Simulation summary

hybrid DFT (HSE06) gives a (01-1)-oriented surface of SrZnCr(PO<sub>4</sub>)<sub>2</sub> (P-1, no. 2) (outermost layer 2 O, subsurface O and Cr, from the bulk band edges) a surface electron affinity (EA) of 2.19 eV. r2SCAN+U gives the (10-2) surface of K2Fe(SO4)2·6H2O (P21/c) (ending in half a plane of H over half a plane of H and H, from the bulk band edges) a surface electron affinity (EA) of 0.92 eV. DFT (r2SCAN) gives an ultrathin sheet of NbOBr<sub>2</sub> an electron affinity (EA) of 4.80 eV. r2SCAN+rVV10 predicts that a (10-10)-oriented surface of La<sub>2</sub>TeS<sub>2</sub> (P-3m1, no. 164) (outermost layer a half-occupied layer of Te, subsurface LaS, from the bulk band edges) has a surface electron affinity (EA) of 3.50 eV. TM predicts that the (010) surface of Ag2GeSTe2 (Cmc21) (10.9 Å film) has a surface electron affinity (EA) of 4.48 eV. hybrid DFT (HSE06) predicts that a (10-11)-oriented surface of Na<sub>2</sub>O<sub>2</sub> (P-62m, no. 189) (outermost layer a half-occupied layer of Na, subsurface Na and O, from the bulk band edges) has a surface electron affinity (EA) of -0.20 eV. r2SCAN+rVV10 predicts that the (101) surface of GaAlSb2 (I-42d) (ending in half a plane of Sb over Ga, Sb and Al, from the bulk band edges) has a surface electron affinity (EA) of 3.62 eV. DFT (r2SCAN) predicts that the (100) surface of CdZnS2 (P-4m2) (ending in ZnS over CdS, from the bulk band edges) has a surface electron affinity (EA) of 4.39 eV. DFT (r2SCAN) gives a (110)-oriented surface of RhTaO<sub>4</sub> (I4<sub>1</sub>md, no. 109) (outermost layer 2 O, subsurface RhTa, from the bulk band edges) a surface electron affinity (EA) of 5.42 eV. HSE12 predicts that an ultrathin sheet of ordered In<sub>0.75</sub>Ga<sub>0.25</sub>Te<sub>0.5</sub>Se<sub>0.5</sub> (Pm, no. 6) (2L) (remark: doubtful) has a surface electron affinity (EA) of 4.20 eV. hybrid DFT (HSE06) gives a (100)-oriented surface of InSb(P<sub>2</sub>O<sub>7</sub>)<sub>2</sub> (Pna2<sub>1</sub>, no. 33) (outermost layer O, subsurface O, a half-occupied layer of O and O, from the bulk band edges) a surface electron affinity (EA) of 5.38 eV. hybrid DFT (HSE06) gives a (0001)-oriented surface of GeAs<sub>2</sub>Te<sub>4</sub> (R-3m, no. 166) (outermost layer Te, subsurface As, from the bulk band edges) a surface electron affinity (EA) of 4.21 eV. DFT (LDA) predicts that a (001)-oriented surface of NaH (Fm-3m, no. 225) (11.9 Å thin film) has a surface electron affinity (EA) of 1.09 eV. r2SCAN+D3(BJ) predicts that an ultrathin sheet of HfPtSe<sub>2</sub>Te<sub>2</sub> (Cm, no. 8) (2L) (remark: doubtful) has a surface electron affinity (EA) of 4.90 eV. r2SCAN+U predicts that the (100) surface of NiFeO(PO4) (Pnma) (ending in O over FeO2P, from the bulk band edges) has a surface electron affinity (EA) of 5.97 eV. DFT (r2SCAN) gives the (01-12) surface of Ca4PdO6 (R-3c) (ending in half a plane of Ca over O, from the bulk band edges) a surface electron affinity (EA) of 1.27 eV. HSE12 gives a (010)-oriented surface of BaTeI (Immm, no. 71) (16.2 Å thin film) a surface electron affinity (EA) of 3.21 eV. hybrid DFT (HSE06) predicts that a (001)-oriented surface of FeNb<sub>2</sub>O<sub>6</sub> (C2/m, no. 12) (11.9 Å thin film) has a surface electron affinity (EA) of 2.09 eV. hybrid DFT (HSE06) gives a (110)-oriented surface of ordered SrTe<sub>0.2</sub>Se<sub>0.8</sub> (I4/m, no. 87) (outermost layer SrTe, subsurface SrSe, from the bulk band edges) a surface electron affinity (EA) of 2.62 eV. DFT (PBEsol) gives a neutral Se vacancy (3-fold site) in a sheet of YHSe2 (32-atom cell) (remark: doubtful) an electron affinity (EA) of 4.39 eV. hybrid DFT (HSE06) gives a (0001)-oriented surface of Ba<sub>2</sub>Zr<sub>7</sub>O<sub>16</sub> (R-3, no. 148) (outermost layer 3 O, subsurface 3 Zr, from the bulk band edges) a surface electron affinity (EA) of 1.95 eV. DFT (r2SCAN) predicts that a (001)-oriented surface of CoGa<sub>2</sub>S<sub>4</sub> (I-4, no. 82) (outermost layer a half-occupied layer of Ga, subsurface 2 S, from the bulk band edges) has a surface electron affinity (EA) of 4.63 eV. DFT (r2SCAN) gives the (001) surface of Ba(N3)Cl (P21/m) (ending in N over 2 N, from the bulk band edges) a surface electron affinity (EA) of 1.75 eV. hybrid DFT (HSE06) predicts that a (111)-oriented surface of half-Heusler YPdSb (outermost layer Y, subsurface Pd, from the bulk band edges) has a surface electron affinity (EA) of 2.77 eV.